First-principles data

formula, space group, theory, unscreened intraband plasma energy [eV], lowest principal unscreened plasma frequency [eV], energy of the lowest plasmon mode [eV], localized surface plasmon resonance quality factor −ε1/ε2 at 633 nm, solar absorptance of an opaque sample [%], daylight transmission at 10 nm thickness [%]
Y3Pd4, R-3, DFT-r2SCAN, 2.95, 2.86, 10.75, 0.36, 42, 38